{"compound": "Zn8ZrSi7Sb4As12", "space_group": "P1", "method": "r2SCANh", "unit cell volume (Z = 1) [Å³]": 738.9}
{"compound": "tin monotelluride (SnTe)", "space_group": "Cmcm", "method": "rev-vdW-DF2", "remark": "doubtful: it relaxed to a cell whose proportions differ from the given one's by over 8%", "unit cell volume [Å³]": 301.0, "number of atoms in the cell": 8}
{"compound": "GeBi2S4", "space_group": "I-4m2", "method": "GGA-PBEsol", "unit cell volume (14 atoms) [Å³]": 335.4}
{"compound": "Mg2GeHgO4", "space_group": "R3m", "method": "SevenNet-l3i5 (machine-learned potential)", "remark": "doubtful: it relaxed to a cell whose proportions differ from the given one's by over 8%", "unit cell volume (hexagonal axes) [Å³]": 313.0, "number of formula units Z": 3}
{"compound": "Mo2ReNbSe8", "space_group": "Pmm2", "method": "r2SCAN+rVV10", "unit cell volume [Å³]": 247.7, "number of formula units Z": 1}
{"compound": "ZnFeLa4O8", "space_group": "P1", "method": "PBE+U", "unit cell volume [Å³]": 204.3, "number of atoms in the cell": 14, "volume per atom [Å³]": 14.59}
{"compound": "Mo6Li2Se3S3", "space_group": "P-3", "method": "r2SCAN+rVV10", "unit cell volume [Å³]": 544.9, "number of formula units Z": 2}
{"compound": "Ti2PbBaO6", "space_group": "P4mm", "method": "GGA-PBEsol", "unit cell volume (10 atoms) [Å³]": 124.1, "volume per atom [Å³]": 12.41}
{"compound": "Li2SrBr4", "space_group": "Imma", "method": "r²SCAN", "unit cell volume [Å³]": 819.8, "number of formula units Z": 4, "volume per atom [Å³]": 29.28}
{"compound": "Rh2RuHfB", "space_group": "P4/mmm", "method": "revTPSS", "unit cell volume (Z = 1) [Å³]": 67.98}
{"compound": "PbTiSr2O6", "space_group": "P4mm", "method": "SevenNet-0 (machine-learned potential)", "unit cell volume [Å³]": 144.8, "number of formula units Z": 1, "volume per atom [Å³]": 14.48}
{"compound": "Al3Zn2NiY3", "space_group": "P-62m", "method": "GGA-PBEsol", "unit cell volume (9 atoms) [Å³]": 171.0}
{"compound": "Pd12Ti3Zr", "space_group": "P-3m1", "method": "r²SCAN", "unit cell volume [Å³]": 241.3, "number of atoms in the cell": 16, "volume per atom [Å³]": 15.08}
{"compound": "Ba4B2ON4", "space_group": "Cmce", "method": "r²SCAN", "unit cell volume (44 atoms) [Å³]": 844.8, "volume per atom [Å³]": 19.20}
{"compound": "In3Rh2", "space_group": "P-3m1", "method": "HSE", "unit cell volume (5 atoms) [Å³]": 95.35}
{"compound": "BAl2NP2", "space_group": "P3m1", "method": "PET-MAD-S 1.6+D3(BJ) (machine-learned potential)", "unit cell volume [Å³]": 83.34, "number of atoms in the cell": 6}
{"compound": "Cu2BaO3", "space_group": "Cmmm", "method": "r²SCAN", "unit cell volume (Z = 2) [Å³]": 179.1, "volume per atom [Å³]": 14.93}
{"compound": "Hf4Zr2CS5", "space_group": "Cm", "method": "MACE-MPA-0 (machine-learned potential)", "remark": "doubtful: this method may have relaxed the cell to another structure than the given one", "unit cell volume (Z = 2) [Å³]": 408.4, "volume per atom [Å³]": 17.02}
{"compound": "ScCuRb2F6", "space_group": "Fm-3m", "method": "r²SCAN", "unit cell volume [Å³]": 614.4, "number of formula units Z": 4}
{"compound": "CoNa5O2S", "space_group": "P4/mmm", "method": "r²SCAN", "unit cell volume (Z = 1) [Å³]": 165.6}
{"compound": "Ni8Mg2YSr", "space_group": "R3m", "method": "r²SCAN", "unit cell volume (hexagonal axes) [Å³]": 518.0, "number of atoms in the cell": 36}
{"compound": "Cs2CuBiBr6", "space_group": "P4/mmm", "method": "GGA-PBEsol", "unit cell volume (Z = 1) [Å³]": 336.2}
{"compound": "In2SrAsP", "space_group": "P63mc", "method": "r2SCAN+rVV10", "unit cell volume (10 atoms) [Å³]": 270.6, "volume per atom [Å³]": 27.06}
{"compound": "ZrGeTe3Se", "space_group": "Pnma", "method": "r2SCAN+rVV10", "unit cell volume (Z = 4) [Å³]": 732.0}